{"compound": "Ti₂MnCuF₁₁", "space_group": "C2/m", "method": "PBE+U", "remark": "another spin order may be lower", "net moment per formula unit [μB]": 5.00}
{"compound": "CuLiSb", "space_group": "P6₃mc", "method": "DFT (r2SCAN)", "net moment per formula unit [μB]": 0.00}
{"compound": "AlNiNa₂O₄", "space_group": "P2/m", "method": "r²SCAN+U", "net moment per formula unit [μB]": 1.00}
{"compound": "AuTlSe", "space_group": "Cmcm", "method": "hybrid DFT (HSE06)", "net moment per formula unit [μB]": 0.00}
{"compound": "ZrPt2Zn", "space_group": "Fm-3m", "method": "DFT (r2SCAN)", "net moment per formula unit [μB]": 0.00}
{"compound": "InGdTl₂Te₄", "space_group": "I4̄2m", "method": "r²SCAN+rVV10", "remark": "the magnetic order is undecided", "net moment per formula unit [μB]": 7.00}
{"compound": "lutetium stannate", "space_group": "Fd3̄m", "method": "hybrid DFT (HSE06)", "net moment per formula unit [μB]": 0.00}
{"compound": "CoV₄B₂Ge", "space_group": "I4/mcm", "method": "DFT (PBE)", "remark": "another spin order may be lower", "net moment per formula unit [μB]": 0.81}
{"compound": "Ga₃GdB₃", "space_group": "R3m", "method": "DFT (r2SCAN)", "remark": "another spin order may be lower", "net moment per formula unit [μB]": 7.13}
{"compound": "VSnRbBr₆", "space_group": "P312", "method": "r²SCAN+U+rVV10", "net moment per formula unit [μB]": 0.00}
{"compound": "BiGa₂P", "space_group": "I4̄2d", "method": "DFT (r2SCAN)", "net moment per formula unit [μB]": 0.00}
{"compound": "Sn₃IrMn₂Sc₃", "space_group": "Amm2", "method": "N12", "remark": "another spin order may be lower", "net moment per formula unit [μB]": 5.47}